With r²SCAN with spin–orbit coupling, we obtain for chalcopyrite LiGaTe2 a valence split off energy of 0.86 eV, a valence spin splitting of 7 meV, a valence spin splitting coefficient α of 0.24 eV Å and a conduction spin splitting of 3 meV.
Calculations on rhombohedral ordered Mg2Sn0.5Si0.5 (R-3m) with r²SCAN with spin–orbit coupling yield a valence split off energy of 0.33 eV, a valence spin splitting of 0.00 meV, a valence spin splitting coefficient α of 0.00 eV Å, a conduction spin splitting of 0.00 meV and a conduction spin splitting coefficient α of 0.00 eV Å.
Calculations on monoclinic Na2AcScTe4 (P2/m) with r²SCAN with spin–orbit coupling yield a valence split off energy of 0.87 eV, a valence spin splitting of 0.00 meV, a valence spin splitting coefficient α of 0.00 eV Å, a conduction spin splitting of 0.00 meV and a conduction spin splitting coefficient α of 0.00 eV Å.
With r²SCAN with spin–orbit coupling, we obtain for orthorhombic Na2HgTe2 (Ibam) a valence split off energy of 0.77 eV, a valence spin splitting of 0.00 meV, a valence spin splitting coefficient α of 0.00 eV Å, a conduction spin splitting of 0.00 meV and a conduction spin splitting coefficient α of 0.00 eV Å.
With r²SCAN with spin–orbit coupling, we obtain for rhombohedral Sc3InS6 (R3) a valence split off energy of 0.094 eV, a valence spin splitting of 0.00 meV, a valence spin splitting coefficient α of 0.07 eV Å and a conduction spin splitting of 0.00 meV.
Calculations on rhombohedral ordered Mg2Ge0.5Si0.5 (R-3m) with r²SCAN with spin–orbit coupling yield a valence split off energy of 0.12 eV, a valence spin splitting of 0.00 meV, a valence spin splitting coefficient α of 0.00 eV Å, a conduction spin splitting of 0.00 meV and a conduction spin splitting coefficient α of 0.00 eV Å.
With r²SCAN with spin–orbit coupling, we obtain for triclinic ZnGaAlTeSe3 (P1) a valence split off energy of 0.51 eV, a valence spin splitting of 0.00 meV, a valence spin splitting coefficient α of 0.08 eV Å, a conduction spin splitting of 0.00 meV and a conduction spin splitting coefficient α of 0.14 eV Å.
With r²SCAN with spin–orbit coupling, we obtain for monoclinic ordered AgGaTe1.5Se0.5 (C2) a valence split off energy of 0.57 eV, a valence spin splitting of 26 meV, a valence spin splitting coefficient α of 0.54 eV Å, a conduction spin splitting of 6 meV and a conduction spin splitting coefficient α of 0.50 eV Å.
Calculations on monoclinic Sr3CeTh2As6 (C2/m) with r²SCAN with spin–orbit coupling yield a valence split off energy of 0.16 eV, a valence spin splitting of 0.00 meV, a valence spin splitting coefficient α of 0.00 eV Å, a conduction spin splitting of 0.00 meV and a conduction spin splitting coefficient α of 0.00 eV Å.
Calculations on cubic K2LiAlCl6 (Fm-3m) with r²SCAN with spin–orbit coupling yield a valence split off energy of 0.069 eV, a valence spin splitting of 0.00 meV, a valence spin splitting coefficient α of 0.00 eV Å, a conduction spin splitting of 0.00 meV and a conduction spin splitting coefficient α of 0.00 eV Å.
With r²SCAN with spin–orbit coupling, we obtain for cubic MgSnF6 (Fm-3m) a valence split off energy of 0.033 eV, a valence spin splitting of 0.00 meV, a valence spin splitting coefficient α of 0.00 eV Å, a conduction spin splitting of 0.00 meV and a conduction spin splitting coefficient α of 0.00 eV Å.
Calculations on K2ThTeO6 (Fm-3m) with r²SCAN with spin–orbit coupling yield a valence split off energy of 0.018 eV, a valence spin splitting of 0.00 meV, a valence spin splitting coefficient α of 0.00 eV Å, a conduction spin splitting of 0.00 meV and a conduction spin splitting coefficient α of 0.00 eV Å.
With r²SCAN with spin–orbit coupling, we obtain for monoclinic ordered TiPdSn0.5Ge0.5 (Pm) a valence split off energy of 0.11 eV, a valence spin splitting of 0.00 meV and a conduction spin splitting of 3 meV.
With r²SCAN with spin–orbit coupling, we obtain for tetragonal Cu2MgGeTe4 (I-42m) a valence split off energy of 0.51 eV, a valence spin splitting of 2 meV, a valence spin splitting coefficient α of 0.19 eV Å, a conduction spin splitting of 13 meV and a conduction spin splitting coefficient α of 0.45 eV Å.
Calculations on tetragonal ordered CaSe0.75S0.25 (P4/mmm) with r²SCAN with spin–orbit coupling yield a valence split off energy of 0.35 eV, a valence spin splitting of 0.00 meV, a valence spin splitting coefficient α of 0.00 eV Å, a conduction spin splitting of 0.00 meV and a conduction spin splitting coefficient α of 0.00 eV Å.